Computed values

Crystal; Symmetry; Theory; Remark; Magnetic moment [μB per formula unit]
MgAs2; #12; DFT (r2SCAN); -; 0.00
In2Rb4S5; #2; r2SCAN+rVV10; -; 0.00
Ba2PdNiSb2; P-6m2; rev-vdW-DF2; -; 0.23
NaSmTe2; R-3m; DFT (r2SCAN); 4f moments left out; 0.00
SnTi3O; #221; AM05; -; 1.76
Al2Ba4NaB8O18Br3; #102; r2SCAN0; -; 0.00
Ga2BaSi2O8; #15; DFT (r2SCAN); -; 0.00
Ni8Mg; #139; DFT (r2SCAN); -; 4.67